r2SCAN run on hexagonal Cu10Ge3 (space group P63/m) finished: average Bader charge of Cu = 0.02 e, average Bader charge of Ge = -0.08 e
vdW-DF-cx run on tetragonal Cs4SeTe (space group P4/mmm) finished: B0 = 15 GPa
r2SCAN with HSE06's shift run on a-Ge0.48Se0.38Te0.14 (remark: a learned potential made the glass) finished: optical constant n at 1550 nm = 3.737
r2SCAN+rVV10 run on rhombohedral Br12RhY7 (space group R-3) finished: Pugh's ductility index (B/G) = 1.48, longitudinal sound velocity vL = 2.86 km/s, transverse speed of sound = 1.70 km/s, vm = 1.88 km/s, Debye characteristic temperature = 179 K, minimal lattice thermal conductivity (k_min) = 0.35 W m⁻¹ K⁻¹
r2SCAN run on DyCoGa5 (space group P4/mmm) finished: elastic modulus c11 = 195 GPa, elastic modulus c12 = 40.1 GPa, elastic modulus c13 = 56.0 GPa, elastic modulus c33 = 192 GPa, elastic modulus c44 = 58.7 GPa, elastic modulus c66 = 54.6 GPa
MEAM (force field) run on L12 Ni3Pt, under biaxial strain of +1% in the (001) plane finished: strain energy = 1.877 meV per atom, average in-plane stress (tensile positive) = 2.482 GPa
PBEsol+DMFT run on tetragonal BaFeP2Rh (space group I-4m2), under uniaxial strain of +1% in the [001] direction finished: maximum dynamically screened moment of a d shell in the paramagnetic state = 0.172 μB, maximum instantaneous local moment of a d shell = 1.752 μB, quasiparticle mass renormalisation = 1.207
r2SCAN run on Mo0.59Nb0.25Ti0.16 metallic glass (remark: a learned potential made the glass; some cells are partly ordered) finished: specific electrical resistance at room temperature (Kubo-Greenwood) = 112 uOhm cm
a dielectric-dependent hybrid + spin-orbit coupling run on β-Ga2O3–β-AlIn0.25Ga0.75O3 heterointerface on a (010) β-AlIn0.25Ga0.75O3 substrate (remark: this method failed a lab check: barrier for holes) finished: ΔEv (first layer relative to the second layer) = 0.0606 eV
r2SCAN run on MnNi2Rh (space group I-4m2) finished: absorption cross section per particle volume (C_abs/V) for a small sphere immersed in water, 400 to 700 nm = 11 μm²/μm³, absorption cross section per particle volume (C_abs/V) for a small sphere immersed in water, 700 to 1350 nm = 3.7 μm²/μm³
r2SCAN+rVV10 run on monoclinic Cs2Mg2Po3 (space group C2/m) finished: average electron effective mass = 0.20 mₑ
r2SCAN run on cubic Ge6Sn17 (space group I-43m) finished: ΔHf = 0.12 eV/atom
r2SCAN run on tetragonal F6Fr3Y (space group I4/m) finished: computed lowest direct bandgap = 6.446 eV
r2SCAN+rVV10 run on trigonal CdCl9Cs3Mg2 (space group P-3m1) finished: average electron effective mass = 0.40 mₑ
r2SCAN-L run on Cl2Co2O3Te, ultrathin sheet finished: CBM depth below vacuum = 6.01 eV
LDA run on trigonal Al2AsBP2 (space group P3m1), (11-20) slab, 7.4 Å thick layer finished: CBM depth below vacuum = 4.65 eV
r2SCAN+rVV10 run on P42/nmc Nb4O5(201) on Fm-3m CoSi2(111) finished: work of separation per unit area = 1.79 J m-2, smallest cross-interface atomic separation = 1.75 Å, work function of the film minus that of the substrate = -1.33 eV
r2SCAN run on tetragonal Mo5Si3 (space group I4/mcm) finished: Im ε_inter at ħω = 0.5 eV = 88, Im ε_inter at ħω = 0.75 eV = 81, Im ε_inter at ħω = 1 eV = 63, Im ε_inter at ħω = 1.25 eV = 47, Im ε_inter at ħω = 1.5 eV = 33, Im ε_inter at ħω = 2 eV = 22
LDA run on tetragonal Ir4PdSc5 (space group P4/mmm), (110) slab, 6.7 Å thick layer finished: computed VBM–CBM gap = 0.00 eV
HSE06 run on Cs2PbF6 (space group P-3m1) finished: computed VBM–CBM gap = 5.80 eV
MACE-MPA-0 (machine-learned potential) run on orthorhombic BiNaO6Ti2 (space group Imm2) finished: lowest ω_opt(Γ) (< 0 if imaginary) = -99.23 cm^-1
HSE06 run on tetragonal GeHgK2Se4 (space group I-42m) finished: computed minimum direct energy gap = 2.43 eV, computed Eg (with SOC) = 2.25 eV, computed direct band gap with SOC = 2.42 eV
HSE06 run on pyrochlore Lu2O7Ru2 finished: magnetic moment per atom = 0.36 Bohr magnetons per atom
r2SCAN run on trigonal As2Sb2TiZr3 (space group P3m1) finished: computed VBM–CBM gap = 0.00 eV
r2SCAN run on orthorhombic O2PdRb2 (space group Immm) finished: average electron effective mass = 3.00 mₑ
r2SCAN run on BiPuO4 (space group I41/amd) finished: Bi magnetic moment = -0.04 μB, Pu magnetic moment = 3.23 μB, O magnetic moment = -0.14 μB
r2SCAN run on rhombohedral Fe3MnNb2 (space group R-3m) finished: elastic modulus c11 = 306 GPa, elastic modulus c12 = 105 GPa, elastic modulus c13 = 84.3 GPa, elastic modulus c33 = 293 GPa, elastic modulus c44 = 80.8 GPa, elastic modulus c14 = 9.5 GPa
HSE06 run on trigonal Na2C13(BH4) (space group P3) finished: computed VBM–CBM gap = 0.00 eV
r2SCAN run on two-layer pseudowollastonite (CaSiO3) (space group C2/c), neutral Si vacancy, site 4e at 0 0.84 0.25, Si-rich finished: formation energy before geometry optimization = 15.47 eV, change in total magnetic moment = 2 μB
r2SCAN run on monoclinic CrFeNi3 (space group C2/m) finished: maximum ρλ over the transport axes = 36.8 ×10⁻¹⁶ Ω m²
r2SCAN run on orthorhombic Au3BaZn2 (space group Cmcm) finished: average QTAIM atomic volume of Ba = 27.0 Å3, average QTAIM atomic volume of Au = 25.2 Å3, average QTAIM atomic volume of Zn = 13.8 Å3
BEEF-vdW run on chalcopyrite As2GeZn (space group I-42d) finished: B0 = 55 GPa